DFT results

Within r²SCAN, the (001) surface of ZrFe5P3 (Pnma) (ending in P over Fe and Fe) is found to have a mean tensile surface stress (τ_11 + τ_22)/2 of 0.3 N/m.